Simulation summary

compound  space group  case  theory  result
Cu<sub>2</sub>In<sub>3</sub>Au<sub>2</sub>  C2/m, #12  -  DFT-PBEsol  lowest Γ-point phonon frequency excluding acoustic modes (imaginary reported as negative) 49.41 1/cm
Ag<sub>9</sub>Cu  P4/m, #83  -  GFN1-xTB (tight binding)  lowest Γ-point phonon frequency excluding acoustic modes (imaginary reported as negative) 67.23 1/cm
CaCoCu2  R3m  -  hybrid DFT (HSE06)  lowest Γ-point phonon frequency excluding acoustic modes (imaginary reported as negative) 70.67 1/cm
Hf2Si2SeS  P4mm  on the lattice of Hf2Ge2SeS  N12  lowest Γ-point phonon frequency excluding acoustic modes (imaginary reported as negative) 91.10 1/cm
Nb<sub>2</sub>PtAl<sub>3</sub>  P3m1, #156  -  DFT-PBEsol  lowest Γ-point phonon frequency excluding acoustic modes (imaginary reported as negative) -54.75 1/cm
S  Cmcm, #63  at 8 GPa  HSE06+D3  lowest Γ-point phonon frequency excluding acoustic modes (imaginary reported as negative) 72.27 1/cm
Cd<sub>2</sub>SnSiN<sub>4</sub>  I-4, #82  -  DFT (r2SCAN)  lowest Γ-point phonon frequency excluding acoustic modes (imaginary reported as negative) 115.2 1/cm
SrO2  Cmcm  +0.75% uniaxial strain along [001]  DFT-PBEsol  lowest Γ-point phonon frequency excluding acoustic modes (imaginary reported as negative) 103.5 1/cm; ε<sub>∞</sub> (isotropic average) 2.863; zero-frequency electronic refractive index (directional average) 1.692
Ti<sub>2</sub>AlC  R-3m, #166  -  DFT (LDA)  lowest Γ-point phonon frequency excluding acoustic modes (imaginary reported as negative) 183.5 1/cm
Zr2SSeTe2  P3m1  -3% biaxial strain in the (0001) plane  rVV10  lowest Γ-point phonon frequency excluding acoustic modes (imaginary reported as negative) 23.50 1/cm
Si5C  P-6m2  -3% uniaxial strain along [1-100]  GFN1-xTB (tight binding)  lowest Γ-point phonon frequency excluding acoustic modes (imaginary reported as negative) 59.56 1/cm
CdZn3Se2Te2  Cm  +3.6% biaxial strain in the (001) plane  Stillinger-Weber (force field)  lowest Γ-point phonon frequency excluding acoustic modes (imaginary reported as negative) 69.28 1/cm